Computed values

According to PET-OMat-S (machine-learned potential), B5AlP5As (space group P3m1) has a unit cell volume of 160.5 Å³, a number of atoms in the cell of 12 and a volume per atom of 13.37 Å³.